AlB2-type niobium diboride by PET-OMAD-S (machine-learned potential) → bulk modulus B$_0$ 253 GPa
Zn$_2$STe (space group R3m) by PBEsol → bulk modulus B$_0$ 61 GPa
Sc2NiPdSb2 (space group P-4m2) by PBEsol → bulk modulus B$_0$ 113 GPa
CaBGeH (space group P3m1) by PBEsol → bulk modulus B$_0$ 80 GPa
Na$_2$LiPd$_3$ (space group P6$_3$/mmc) by r2SCAN → bulk modulus B$_0$ 62 GPa
K4Mg4SbP3 (space group I4mm) by PET-OMAD-S (machine-learned potential) → bulk modulus B$_0$ 27 GPa
CaF2-type AuGa$_2$, on the lattice of PtGa2 by RPBE → bulk modulus B$_0$ 106 GPa
MgZn$_2$Te$_3$ (space group P3m1) by PET-OMAD-S (machine-learned potential) → bulk modulus B$_0$ 43 GPa